DFT results

Formula; Space group; Case; Functional; Remark; Result
MoAl3O6; Ia-3; double counting: following, bands: r2scan, kelvin: 600; r2SCAN+DMFT at 600 K; -; magnetic ions' share of the states at the poorer edge of the gap by DMFT, taken as 0 if there is no gap or a wide band sets it 84 %
TlK2Rb3Cl6; C2/m; -; r2SCAN+rVV10; -; theoretical least direct gap with spin-orbit coupling 4.28 eV
Ta4NiS8; P6_3/mmc; -; DFT (r2SCAN); -; "plasma frequency 1.33 eV; rms Fermi velocity 2.11 ×10⁵ m/s; resistivity times mean free path 61.8 ×10⁻¹⁶ Ω m²; lowest plasma frequency 0.81 eV; highest plasma frequency 1.53 eV; resistivity times mean free path along best axis 47.7 ×10⁻¹⁶ Ω m²"
Al3GaN4; Cm; -; DFT (r2SCAN); -; "rms displacement at 298 K (N, a) 0.059 Å; rms displacement at 298 K (N, b) 0.059 Å; rms displacement at 298 K (N, c) 0.059 Å"
NiPt2Se4; Fd-3m; -; DFT (r2SCAN); -; formation energy -0.37 eV/atom
Ta2SrLiO6F; Imma; -; DFT (r2SCAN); -; distance to the next valence band 0.00 eV
K2YCO7P; P2_1/m; -; DFT (r2SCAN); -; "field gradient Vzz (K) -1.27 ×10²¹ V/m²; field gradient's asymmetry (K) 0.22; quadrupole coupling size (K) 1.86 MHz; highest NQR line (K) 0.936 MHz; field gradient Vzz (Y) 3.55 ×10²¹ V/m²; field gradient's asymmetry (Y) 0.33"
BiSAt; P2_1/m; -; r2SCAN+rVV10; -; "energy above hull 25 meV/atom; density 6.90 g/cm³; formation energy with spin-orbit coupling -0.260 eV/atom"
RuV; P2/m; -; DFT (r2SCAN); -; "mean Bader charge (V) 1.09 e; mean Bader charge (Ru) -1.09 e"
chromium tetrafluoride; P2_1/c; -; r2SCAN+U+rVV10; -; site moments (Cr) 1.60 μB
bismuth trifluoride; Imm2; -; r2SCAN+rVV10; -; "hole mass (along a) 1.1 m_e; hole mass (along b) 2.0 m_e; hole mass (along c) 11 m_e"
CuPd8V2; C2/m; -; DFT (r2SCAN); -; magnetic moment 0.32 μB/atom
Y4BiPTe2; P2/m; -; r2SCAN+rVV10; -; volume 28.0 Å³/atom
cubic AlAs (110)/orthorhombic PbZrO3 (001); -; -; r2SCAN+rVV10; -; "work of separation 1.20 J/m²; shortest distance across 1.77 Å; interface dipole 2.42 eV"
LaPO3; R3m; -; DFT (r2SCAN); -; theoretical band gap 3.74 eV
Ga4N2PAs; Cm; +3.38% shear strain between [010] and [100]; DFT (r2SCAN); -; "density of states within about 0.2 eV of the Fermi level 0.084 states/eV per atom; energy relative to the unstrained cell 3.197 meV/atom; shear stress 1.843 GPa"
RuHgCsBr6; C2; -; r2SCAN+rVV10; -; "effective density of valence states at 300 K 2e+20 per cm³; distance to the next valence band of its spin 0.09 eV; distance to the valence top of the other spin 0.31 eV"
Fe5Te4; C2/m; -; DFT (r2SCAN); -; "electrons per atom (filled shells, Fe 3d) 6.7; band centre from the Fermi level (filled shells, Fe 3d) -2.76 eV; electrons per atom (filled shells, Te 5s) 1.9; band centre from the Fermi level (filled shells, Te 5s) -11.74 eV; electrons per atom (filled shells, Te 5p) 4.5; band centre from the Fermi level (filled shells, Te 5p) -3.45 eV"
Mg3HgO4; Pmn21; (010) surface; r2SCAN+rVV10; -; surface ionization energy 6.13 eV
SnCr2ZnO6; R3; (01-15) surface, terminated by O over Zn, from the bulk band edges; hybrid DFT (HSE06); -; surface electron affinity 2.97 eV
LaNa2AtO6; R-3; -; DFT (r2SCAN); -; volume 14.7 Å³/atom
La6Sb3As2Te; C2/m; -; r2SCAN+rVV10; -; "band centre from the Fermi level (filled shells, Te 5s) -11.90 eV; electrons per atom (filled shells, Te 5p) 4.4; band centre from the Fermi level (filled shells, Te 5p) -3.68 eV"
Ca5Cr3O12; Pnma; -; r2SCAN+U; -; "mean Bader charge (Ca) 1.62 e; mean Bader charge (Cr) 2.02 e; mean Bader charge (O) -1.18 e"
amorphous LaAlO3; -; Bi on La's site; hybrid DFT (HSE06); "this method missed its lab check; a learned potential made the glass; only 3 of 6 sites gave a value; often inside a band"; standard deviation over sites of the vertical level above valence band (charge 0 to -1) 0.05 eV